First-principles data

## AuCuGaMn [F4̄3m]
r2SCAN + SOC results
Mn orbital moment for magnetization along the a axis: 0.003 μ_B
Cu orbital moment for magnetization along the a axis: 0.003 μ_B
Au orbital moment for magnetization along the a axis: 0.023 μ_B

## AuGaO₂ [P6₃/mmc]
r2SCAN meta-GGA results
remark: may be too low, without LO-TO splitting
largest phonon frequency in the Brillouin zone: 720 cm-1

## 4H-CSi, point defect Bi_C, site 2b at 1/3 2/3 0.44
r2SCAN with HSE06 band edges results
free-to-bound emission linewidth at 300 K (hole capture in charge state 0): 0.31 eV

## TlGeS2 [Pnma]
r2SCAN+rVV10 results
hole mass parallel to the c-axis: 0.45 mₑ
hole effective mass along a: 0.51 mₑ
effective mass of holes in the b direction: 2.0 mₑ

## GeSe(100)/WSe₂(0001) heterostructure, coincidence cell 2
r2SCAN+rVV10 with HSE06 band edges results
VBM of GeSe relative to WSe₂: 0.225 eV
CBM of GeSe relative to WSe₂: 0.141 eV

## Sc6Au5 [Immm]
r2SCAN meta-GGA results
net magnetization: 0.0 Bohr magnetons per atom

## K₂Mg₃P₄Si [C222]
PET-OMat-S (machine-learned potential) results
heat of formation: -0.6 eV atom⁻¹

## AgF₈IrNa₂ [P2/m]
r2SCAN meta-GGA results
volume per atom: 14 Å3/atom

## Ta7Mo [P4/mmm], +2% biaxial strain in the (001) plane
optPBE-vdW results
remark: doubtful
E(ε) − E(0): 9.410 meV atom⁻¹

## orthorhombic PtSi, point defect Sn_Pt, 1 in 16
HSE06 hybrid DFT results
N(E) within ~0.4 eV of E_F: 0.228 states/eV per atom

## 1T-ZrS2 [P-3m1], F on S's site
DD-RSH-CAM results
remark: further charges may be stable
trap level E_t − E_v (+/0): 1.83 eV
trap depth E_c − E_t (+/0): 0.02 eV

## BMg [Fmmm]
r2SCAN meta-GGA results
remark: elastically unstable
44 component of the elastic stiffness tensor in Voigt notation: -18.5 GPa
55 component of the elastic stiffness tensor in Voigt notation: 42.3 GPa
66 component of the elastic stiffness tensor in Voigt notation: 131 GPa

## Co₄GaNi₃ [I4/mmm]
DFT (PBEsol) results
volume per atom: 11 Å3/atom

## La4RuIr2 [C2/m]
r2SCAN meta-GGA results
interband part of Im ε(ω) at a photon energy of 3 eV: 18
interband part of Im ε(ω) at a photon energy of 5 eV: 9.3

## InS₂Y₄ [Cmcm], (100)-oriented surface, outermost layer InS2Y4, subsurface InS2Y4
r2SCAN+rVV10 results
change in distance of the outermost In atoms from the slab midplane on relaxation: -0.06 angstrom
change in distance of the outermost S atoms from the slab midplane on relaxation: 0.06 angstrom

## Ag₆InZn₆ [P6/mmm]
r2SCAN meta-GGA results
ε′(633 nm): -25
imaginary part of the relative permittivity at 633 nm: 21

## O₁₆PbRa₃S₄ [Pm]
r2SCAN meta-GGA results
hull distance: 7 meV atom⁻¹
crystal binding energy relative to isolated atoms: 4.89 eV atom⁻¹
density ρ: 5.89 g/cm³
E_form (SOC): -2.183 eV atom⁻¹

## Ag₂S₃SnZn [P2₁]
r2SCAN+rVV10 results
density ρ: 5.59 g/cm³
energy relative to the most stable decomposition products: 28 meV atom⁻¹
crystal binding energy relative to isolated atoms: 3.43 eV atom⁻¹

## Ge₂La₃RhSn₃ [P6̄2m]
r2SCAN meta-GGA results
interband part of Im ε(ω) at a photon energy of 3 eV: 17
interband part of Im ε(ω) at a photon energy of 5 eV: 7.9

## Mg₂Pd₃Zn₂ [Cmmm]
r2SCAN meta-GGA results
ε′(633 nm): -12
imaginary part of the relative permittivity at 633 nm: 11

## Nb2Ru5ZnB2 [P4/mbm]
r2SCAN meta-GGA results
density of states at the Fermi level: 0.49 per eV per atom

## O₄SiW [I4₁md], on the lattice of RuWO4
r2SCAN meta-GGA results
remark: without LO-TO splitting
highest phonon wavenumber at q = 0 (without LO–TO splitting): 689 cm-1

## B₄CoGd₂Ir [P2₁/m], temperature: 300
Boltzmann equation in the hybrid HSE06 results
HSE06 mean relative line width of the phonon modes at 300 K from the Peierls-Boltzmann equation: 0.64 %
relative weight of the Wigner coherence term in κ_lat at 300 K (BTE with the HSE06 hybrid functional): 0.48 %

## B₂Mo₃ [P4/mbm]
r2SCAN meta-GGA results
mean on-site interatomic force constant (IFC) for Mo: 247 N/m
mean on-site interatomic force constant (IFC) for B: 178 N/m

## Cu₈In₃Mg [P3m1]
r2SCAN meta-GGA results
11 component of the elastic stiffness tensor in Voigt notation: 176 GPa
12 component of the elastic stiffness tensor in Voigt notation: 81.8 GPa
13 component of the elastic stiffness tensor in Voigt notation: 84.5 GPa
33 component of the elastic stiffness tensor in Voigt notation: 194 GPa
44 component of the elastic stiffness tensor in Voigt notation: 42.7 GPa
14 component of the elastic stiffness tensor in Voigt notation: -0.3 GPa

## FNSr₂ [R3̄m]
HSE06 hybrid DFT results
calculated minimum direct energy gap: 2.70 eV
calculated E_g^SOC: 2.59 eV

## BaIn₄Ni [Pmma]
r2SCAN meta-GGA results
interband part of Im ε(ω) at a photon energy of 3 eV: 14
interband part of Im ε(ω) at a photon energy of 5 eV: 4.9

## Ba₃Ga₄Ir₄ [I4̄3m]
r2SCAN meta-GGA results
number of 5p electrons per barium atom in filled states: 5.9
barycentre of the filled part of the Ba 5p band referenced to the Fermi energy: -13.47 eV
number of 5d electrons per iridium atom in filled states: 8.2
barycentre of the filled part of the Ir 5d band referenced to the Fermi energy: -2.44 eV
number of 4s electrons per gallium atom in filled states: 1.4
barycentre of the filled part of the Ga 4s band referenced to the Fermi energy: -6.44 eV

## HgLiMgP [F4̄3m]
WC results
lowest zone-centre optic mode frequency (negative when imaginary): 111.2 cm-1

## NiAs-type BaO [P63/mmc], Sr on Ba's site
r2SCAN with HSE06 band edges results
ZPL energy for electron capture by the +1 charge state: 3.43 eV
Franck-Condon shift d_FC for capture of an electron by a center of charge +1: 0.89 eV
average vibrational quantum for electron capture by a centre of charge +1: 36 meV
lower bound on the electron–phonon coupling strength (Huang–Rhys S) for electron capture at defect charge +1: 25.1
classical barrier height E_b for radiationless electron capture at defect charge +1: 1.79 eV
E_em (radiative e⁻ capture, initial charge +1): 2.53 eV

## CrSe₂ [R3m], at 300 K
r2SCAN+rVV10 results
single-grain lattice thermal conductivity κ_l (a axis, 100 nm grain): 19 W/(m K)
κ_L along b in a single 100 nm grain: 19 W/(m K)
c-axis lattice thermal conductivity of a single 100 nm grain: 0.98 W/(m K)

## FeGa3 [P42/mnm]
r2SCAN meta-GGA results
fixed-lattice dE_VBM/dT at 300 K: 0.18 meV/K
fixed-lattice zero-point renormalisation of the valence band edge: 39 meV
VB edge energy shift ΔE_v at 300 K excluding lattice expansion: 74 meV